LDA run on Hf2N (dihafnium nitride) (I41/amd) (remark: doubtful: it includes the strain energy of another functional's geometry) finished: formation enthalpy = -1.5 eV per atom
r2SCAN run on clathrate-I Na4Si23 finished: formation enthalpy = 0.0 eV per atom
r2SCAN run on In2AlP2As (P-3m1) finished: formation enthalpy = -0.2 eV per atom
r²SCAN+rVV10 run on Cs6WP4 (P63mc) finished: formation enthalpy = -0.6 eV per atom